Simulation summary

With HSE06+D3, we obtain for FeB-type LaSi a unit cell volume (Z = 4) of 194.2 Å³. Calculations on Mn1 Na2 S6 Sc2 (C2/m) with DFT-r2SCAN yield a unit cell volume of 457.6 Å³ and a number of formula units Z of 2. Calculations on Cl1 O8 Pr3 Si2 (C2/c) with DFT-r2SCAN yield a cell volume V (Z = 4) of 808.1 Å³ and a volume per atom of 14.43 Å³. With WC, we obtain for NiAs-type NbS a volume of the unit cell (4 atoms) of 61.69 Å³. Calculations on C6H4F4Br2P2 (P-1) with rVV10 yield a cell volume V (18 atoms) of 272.7 Å³ and a volume per atom of 15.15 Å³. With DFT-r2SCAN, we obtain for Mg1 O4 S2 V2 (C2/m) a volume of the conventional unit cell (18 atoms) of 287.0 Å³. Calculations on Mg4Pd5Sb4 (P-43m) with r2SCAN+rVV10 yield a cell volume V (Z = 1) of 253.1 Å³. With r2SCAN+rVV10, we obtain for Ac2 Na3 Se6 U1 (C2/m) a volume of the conventional unit cell of 694.6 Å³ and a number of atoms in the cell of 24. Calculations on Au1 F2 (Cmce) with vdW-DF2 yield a unit cell volume (Z = 4) of 202.6 Å³. Calculations on Ca2Pd3Ga9 (C2/c) with DFT-r2SCAN yield a unit cell volume (56 atoms) of 960.4 Å³. Calculations on cotunnite HfO2 (Pnma) with DFT-r2SCAN yield a cell volume V of 117.2 Å³ and a number of formula units Z of 4. Calculations on calcite-type SrCO3 (R-3c) with DFT-HSE06 yield a unit-cell volume (hexagonal axes) of 436.6 Å³ and a number of atoms in the cell of 30. Calculations on Ra3Nb2O2(PO4)4 (P-1) with DFT-r2SCAN yield a volume of the conventional unit cell of 424.7 Å³ and a number of formula units Z of 1. Calculations on Ag1 Al2 Cu1 S3 Te1 (P1) with DFT-HSE06 yield a volume of the unit cell of 176.0 Å³ and a number of atoms in the cell of 8. With PET-MAD-S 1.6 (machine-learned potential), we obtain for S5 Ta1 V1 (Pm) a unit-cell volume (7 atoms) of 146.2 Å³. Calculations on C4 In1 Sc1 Zr2 (Cmmm) with MACE-MPA-0 (machine-learned potential) yield a unit-cell volume (Z = 2) of 213.3 Å³.